Computed values

Na1 S1 Tl1 [Pnma, orthorhombic] | PBEsol | crystal density 5.98 g/cm^3 | decomposition energy ΔE$_d$ (compound minus competing phases) 36 meV per atom
Ca4MnO5 [I4/m] | r²SCAN+U | conduction-band effective mass parallel to the ab plane 0.73 m_0 | effective electron mass in the c direction 0.78 m_0
CaAg2InS4 [I-42m] | r²SCAN | ΔE$_f$ -0.9 eV per atom
Ga8 P8 Po1 Se31 [P1, triclinic], (1$\bar{1}$1) facet | r²SCAN+rVV10 | surface energy per unit area 0.2 J/m^2